DFT results

We ran r2SCAN+rVV10 on Y4Te2SeS4 [C2/m] (at 600 K) and found that its single-grain lattice thermal conductivity κl (a axis, 100 nm grain) is 1.3 W/m-K, its phonon thermal conductivity in the b direction inside one 100 nm grain is 1.0 W/m-K and its c-axis lattice thermal conductivity of a single 100 nm grain is 1.3 W/m-K.
We ran r2SCAN+rVV10 on Cr2S2IBr [Pmm2] (at 600 K) and found that its single-grain lattice thermal conductivity κl (a axis, 100 nm grain) is 4.8 W/m-K, its phonon thermal conductivity in the b direction inside one 100 nm grain is 3.3 W/m-K and its c-axis lattice thermal conductivity of a single 100 nm grain is 0.28 W/m-K.
We ran r²SCAN on neodymium niobate [C2/c] (calculated at 300 K) and found that its single-grain lattice thermal conductivity κl (a axis, 100 nm grain) is 3.1 W/m-K, its phonon thermal conductivity in the b direction inside one 100 nm grain is 2.5 W/m-K and its c-axis lattice thermal conductivity of a single 100 nm grain is 3.5 W/m-K.
We ran r²SCAN on Ba1 Ca1 Ge1 [Pnma] (calculated at 600 K) and found that its single-grain lattice thermal conductivity κl (a axis, 100 nm grain) is 0.51 W/m-K, its phonon thermal conductivity in the b direction inside one 100 nm grain is 0.64 W/m-K and its c-axis lattice thermal conductivity of a single 100 nm grain is 0.59 W/m-K.
We ran r²SCAN on As2 Hf3 Ni4 Sb2 [I-42m] (calculated at 600 K) and found that its single-grain lattice thermal conductivity κl (a axis, 100 nm grain) is 2.4 W/m-K, its phonon thermal conductivity in the b direction inside one 100 nm grain is 2.4 W/m-K and its c-axis lattice thermal conductivity of a single 100 nm grain is 2.1 W/m-K.
We ran r2SCAN+rVV10 on Ba2 S2 Se2 Si1 [P21/m] (calculated at 300 K) and found that its single-grain lattice thermal conductivity κl (a axis, 100 nm grain) is 0.40 W/m-K, its phonon thermal conductivity in the b direction inside one 100 nm grain is 0.50 W/m-K and its c-axis lattice thermal conductivity of a single 100 nm grain is 0.48 W/m-K.
We ran r²SCAN on YbAgO2 [R-3m] (at 600 K) and found that its single-grain lattice thermal conductivity κl (a axis, 100 nm grain) is 4.0 W/m-K, its phonon thermal conductivity in the b direction inside one 100 nm grain is 4.0 W/m-K and its c-axis lattice thermal conductivity of a single 100 nm grain is 4.4 W/m-K.
When beta-sodium manganese dioxide (calculated at 600 K) is calculated with r2SCAN+U, the single-grain lattice thermal conductivity κl (a axis, 100 nm grain) is 9.2 W/m-K, the phonon thermal conductivity in the b direction inside one 100 nm grain is 2.4 W/m-K and the c-axis lattice thermal conductivity of a single 100 nm grain is 2.3 W/m-K.
When Mn1 O6 Te1 Ti1 [P-31c] (calculated at 600 K) is calculated with r2SCAN+U, the single-grain lattice thermal conductivity κl (a axis, 100 nm grain) is 2.8 W/m-K, the phonon thermal conductivity in the b direction inside one 100 nm grain is 2.8 W/m-K and the c-axis lattice thermal conductivity of a single 100 nm grain is 1.8 W/m-K.
We ran r²SCAN on Ba1 O9 Si3 Ti1 [P-6c2] (calculated at 600 K) and found that its single-grain lattice thermal conductivity κl (a axis, 100 nm grain) is 1.5 W/m-K, its phonon thermal conductivity in the b direction inside one 100 nm grain is 1.5 W/m-K and its c-axis lattice thermal conductivity of a single 100 nm grain is 2.5 W/m-K.
We ran r²SCAN on Ag2 Be1 S4 Si1 [I-4] (calculated at 300 K) and found that its single-grain lattice thermal conductivity κl (a axis, 100 nm grain) is 1.2 W/m-K, its phonon thermal conductivity in the b direction inside one 100 nm grain is 1.2 W/m-K and its c-axis lattice thermal conductivity of a single 100 nm grain is 1.0 W/m-K.
When O6 Pd2 Sr3 [C2/c] (calculated at 300 K) is calculated with r²SCAN, the single-grain lattice thermal conductivity κl (a axis, 100 nm grain) is 4.0 W/m-K, the phonon thermal conductivity in the b direction inside one 100 nm grain is 2.6 W/m-K and the c-axis lattice thermal conductivity of a single 100 nm grain is 4.2 W/m-K.
We ran r²SCAN on Nb3 Si1 [I-4] (calculated at 600 K) (remark: metallic, and in good metals electrons carry most of the heat; the lattice part leaves out scattering by electrons, so may be too high) and found that its single-grain lattice thermal conductivity κl (a axis, 100 nm grain) is 2.1 W/m-K, its phonon thermal conductivity in the b direction inside one 100 nm grain is 2.1 W/m-K and its c-axis lattice thermal conductivity of a single 100 nm grain is 3.0 W/m-K.
When CaAgF4 [I4/mcm] (at 300 K) is calculated with r²SCAN, the single-grain lattice thermal conductivity κl (a axis, 100 nm grain) is 2.8 W/m-K, the phonon thermal conductivity in the b direction inside one 100 nm grain is 2.8 W/m-K and the c-axis lattice thermal conductivity of a single 100 nm grain is 3.3 W/m-K.
When AgZnGaS3 [Cm] (at 600 K) is calculated with r²SCAN, the single-grain lattice thermal conductivity κl (a axis, 100 nm grain) is 0.76 W/m-K, the phonon thermal conductivity in the b direction inside one 100 nm grain is 1.3 W/m-K and the c-axis lattice thermal conductivity of a single 100 nm grain is 0.70 W/m-K.
When Cu2 Se3 Si1 [Cmc21] (calculated at 300 K) is calculated with r²SCAN, the single-grain lattice thermal conductivity κl (a axis, 100 nm grain) is 1.7 W/m-K, the phonon thermal conductivity in the b direction inside one 100 nm grain is 1.7 W/m-K and the c-axis lattice thermal conductivity of a single 100 nm grain is 2.0 W/m-K.
We ran r²SCAN on InNbO4 [C2/m] (at 300 K) and found that its single-grain lattice thermal conductivity κl (a axis, 100 nm grain) is 3.2 W/m-K, its phonon thermal conductivity in the b direction inside one 100 nm grain is 6.8 W/m-K and its c-axis lattice thermal conductivity of a single 100 nm grain is 3.1 W/m-K.
When Ni1 O6 Sr2 Te1 [P21/c] (calculated at 600 K) is calculated with r2SCAN+U, the single-grain lattice thermal conductivity κl (a axis, 100 nm grain) is 1.4 W/m-K, the phonon thermal conductivity in the b direction inside one 100 nm grain is 1.4 W/m-K and the c-axis lattice thermal conductivity of a single 100 nm grain is 1.2 W/m-K.
We ran r²SCAN on Ga1 O6 Rh1 Zn3 [R3m] (calculated at 300 K) and found that its single-grain lattice thermal conductivity κl (a axis, 100 nm grain) is 21 W/m-K, its phonon thermal conductivity in the b direction inside one 100 nm grain is 21 W/m-K and its c-axis lattice thermal conductivity of a single 100 nm grain is 4.7 W/m-K.
We ran r²SCAN on Cu1 H4 O12 S2 Tb2 [P21/c] (calculated at 300 K) and found that its single-grain lattice thermal conductivity κl (a axis, 100 nm grain) is 1.9 W/m-K.
When Cs1 Hg1 Pr1 Se3 [Cmcm] (calculated at 300 K) is calculated with r2SCAN+rVV10, the single-grain lattice thermal conductivity κl (a axis, 100 nm grain) is 1.0 W/m-K, the phonon thermal conductivity in the b direction inside one 100 nm grain is 0.32 W/m-K and the c-axis lattice thermal conductivity of a single 100 nm grain is 0.76 W/m-K.
We ran r2SCAN+U on Sr6NiRu2O12 [C2/m] (at 300 K) and found that its single-grain lattice thermal conductivity κl (a axis, 100 nm grain) is 2.4 W/m-K, its phonon thermal conductivity in the b direction inside one 100 nm grain is 2.9 W/m-K and its c-axis lattice thermal conductivity of a single 100 nm grain is 2.4 W/m-K.
We ran r²SCAN on Ge4 Zr5 [P41212] (calculated at 600 K) (remark: metallic, and in good metals electrons carry most of the heat; the lattice part leaves out scattering by electrons, so may be too high) and found that its single-grain lattice thermal conductivity κl (a axis, 100 nm grain) is 2.1 W/m-K, its phonon thermal conductivity in the b direction inside one 100 nm grain is 2.1 W/m-K and its c-axis lattice thermal conductivity of a single 100 nm grain is 1.8 W/m-K.
When Rb2Ni3S4 [Fmmm] (at 600 K) is calculated with r²SCAN, the single-grain lattice thermal conductivity κl (a axis, 100 nm grain) is 1.9 W/m-K, the phonon thermal conductivity in the b direction inside one 100 nm grain is 1.8 W/m-K and the c-axis lattice thermal conductivity of a single 100 nm grain is 0.27 W/m-K.